Calculations on Ta2VMo in Fm-3m with r2SCAN yield an electrons per atom (filled shells, Ta 5d) of 4.0, a band centre from the Fermi level (filled shells, Ta 5d) of -2.12 eV, an electrons per atom (filled shells, V 3d) of 3.8, a band centre from the Fermi level (filled shells, V 3d) of -1.59 eV, an electrons per atom (filled shells, Mo 4d) of 5.4 and a band centre from the Fermi level (filled shells, Mo 4d) of -2.12 eV.